Computed values

beta-GeO8P2Sr by r2SCAN+rVV10 → volume of the conventional unit cell (Z = 2) 288.0 Å³, volume per atom 12.00 Å³
AlTaV in Imma, No. 74 by HSE06 → volume of the unit cell (Z = 4) 183.6 Å³, volume per atom 15.30 Å³
CdHg4S3Se2 in C2, No. 5 by Stillinger-Weber (force field) → unit cell volume 524.2 Å³, number of atoms in the cell 20
Hf3O8W in Cmmm, No. 65 by MACE-MPA-0 (machine-learned potential) → volume of the conventional unit cell (Z = 2) 305.1 Å³, volume per atom 12.71 Å³
GeN2Zr in P-6m2, No. 187 by PBEsol → unit cell volume (4 atoms) 49.29 Å³
F3InZn in Pm-3m, No. 221 by r2SCAN → volume of the unit cell (Z = 1) 69.75 Å³
Pd6Zn7 in Immm by r2SCAN → unit-cell volume (Z = 2) 361.9 Å³
AgAuSe2 in C2/m, No. 12 by vdW-DF (remark: doubtful: it relaxed to a cell whose proportions differ from the given one's by over 8%) → unit cell volume 212.4 Å³, number of atoms in the cell 8, volume per atom 26.56 Å³
GaIn2N3 in P3m1, No. 156 by MACE-MPA-0 (machine-learned potential) → unit cell volume (Z = 2) 176.2 Å³, volume per atom 14.68 Å³
rutile tin(IV) oxide in P42/mnm, No. 136 by LDA → conventional cell volume 70.50 Å³, number of formula units Z 2
LiMnBi in P4/nmm by r2SCAN (remark: not the ground state) → conventional cell volume (Z = 2) 150.6 Å³
GaN2Y in P3m1, No. 156 by PET-MAD-S 1.6 (machine-learned potential) → conventional cell volume (Z = 1) 59.45 Å³